Computed values

Formula; Space group; Theory; Result
manganese iron indium nitride Mn₂FeInN; P4/mmm, no. 123; r2SCAN; volume 13 A^3/atom
cobalt vanadium oxide CoV₅O₁₂; P1, no. 1; r²SCAN+U; "Co-projected mean phonon frequency 185 cm-1; V-projected mean phonon frequency 363 cm-1; O-projected mean phonon frequency 414 cm-1"